DFT results

| Crystal | Space group | Method | Remark | Result |
|---|---|---|---|---|
| WSF4 | Pca21 | r²SCAN+U+rVV10 | - | cell volume V 829.4 Å³; number of formula units Z 8 |
| LaHBrI | R3m | SevenNet-l3i5+D3(BJ) (machine-learned potential) | - | cell volume V (hexagonal axes, Z = 3) 332.7 Å³ |
| HfO2 | Pbca | DFT-PBE | - | cell volume V (24 atoms) 316.6 Å³ |
| Na4P2S6 | C2/m | r²SCAN+rVV10 | - | cell volume V 530.6 Å³; number of atoms in the cell 24; volume per atom 22.11 Å³ |
| ZrSiO4 | I-4m2 | r²SCAN+rVV10 | - | cell volume V (12 atoms) 136.2 Å³ |
| Zn2SSe | P3m1 | Stillinger-Weber (force field) | - | cell volume V (16 atoms) 342.0 Å³; volume per atom 21.37 Å³ |
| SnCo | P2_13 | DFT-PBEsol | - | cell volume V 120.6 Å³; number of formula units Z 4 |
| Ru2TbCP | Cmcm | SevenNet-0 (machine-learned potential) | - | cell volume V 297.6 Å³; number of formula units Z 4 |
| MgSeO3·H2O | P1 | r²SCAN+U | - | cell volume V (Z = 2) 186.2 Å³ |
| Y3InC | Pm-3m | DFT-r2SCAN | - | cell volume V (Z = 1) 119.0 Å³ |
| NaZn2GaSe4 | I-42m | r²SCAN+rVV10 | - | cell volume V 388.6 Å³; number of formula units Z 2 |
| MgP2 | I4_122 | DFT-r2SCAN | - | cell volume V 257.5 Å³; number of atoms in the cell 12 |
| WMo3Se8 | P-6m2 | HSE06+D3 | - | cell volume V 241.9 Å³; number of formula units Z 1 |
| Mg3BN3 | P6_3/mmc | DFT-r2SCAN | - | cell volume V 172.6 Å³; number of atoms in the cell 14 |
| K2Mn2PAs | P4mm | MACE-MPA-0 (machine-learned potential) | doubtful: it relaxed to a cell whose proportions differ from the given one's by over 8% | cell volume V 161.6 Å³; number of formula units Z 1 |
| B2 YZn | Pm-3m | DFT-r2SCAN | - | cell volume V 45.29 Å³; number of formula units Z 1 |
| Ga2Ag3 | C2/m | DFT-r2SCAN | - | cell volume V 180.6 Å³; number of atoms in the cell 10 |
| PtFeLaB2 | F222 | HSEsol | - | cell volume V 285.2 Å³; number of atoms in the cell 20 |
| TiLi2Al | Fm-3m | DFT-r2SCAN | - | cell volume V (Z = 4) 235.1 Å³; volume per atom 14.70 Å³ |
| Tl3O3F | Pm | r²SCAN+rVV10 | - | cell volume V (7 atoms) 129.2 Å³; volume per atom 18.45 Å³ |
| stannite-type SnZnCu2Se4 | - | r²SCAN+SOC | - | cell volume V 369.6 Å³; number of formula units Z 2; volume per atom 23.10 Å³ |
| CsCdBr3 | P63/mmc | PET-OMat-S (machine-learned potential) | - | cell volume V 375.7 Å³; number of atoms in the cell 10 |
| BiY4CsTe4 | R3m | DFT-r2SCAN | - | cell volume V (hexagonal axes) 1011 Å³; number of formula units Z 3 |
| AlZnSc2 | P4/mmm | r²SCAN+D3(BJ) | - | cell volume V 73.91 Å³; number of formula units Z 1 |
| Al3In2NAs3Sb | Cm | DFT-r2SCAN | - | cell volume V (20 atoms) 454.4 Å³ |
| ZrI3 | Pmmn | DFT-PBE | - | cell volume V 776.3 Å³; number of formula units Z 4 |
| FeNa2O4 | Fd-3m | r²SCAN+U | - | cell volume V 685.4 Å³; number of formula units Z 8; volume per atom 12.24 Å³ |
| Hg5Cd2Se7 | R3m | WC | - | cell volume V (hexagonal axes, Z = 3) 1240 Å³ |
| Cu4ScAs2 | P4_2/mnm | DFT-r2SCAN | - | cell volume V 203.5 Å³; number of atoms in the cell 14 |
| CsAcMgPoTe2 | Cmcm | DFT-r2SCAN | - | cell volume V 1074 Å³; number of atoms in the cell 24 |
| Cd2Pb3S5 | C2/m | DFT-r2SCAN | - | cell volume V (Z = 2) 483.5 Å³ |
| γ-Ge3N4 | Fd-3m | PET-OMat-S (machine-learned potential) | - | cell volume V 573.2 Å³; number of atoms in the cell 56 |